Computed values

RbNaAl2(CN2)4 [P21212] by HSE → calculated band gap 4.54 eV
SeO3 [P-421c], at 4 GPa by GW (G0W0@r2SCAN) → calculated band gap 5.15 eV
Ti$_{4}$InSiN$_{2}$ [P$\bar{6}$m2] by HSE → calculated band gap 0.00 eV
CrMnAs [P4/nmm] by HSE → calculated band gap 0.00 eV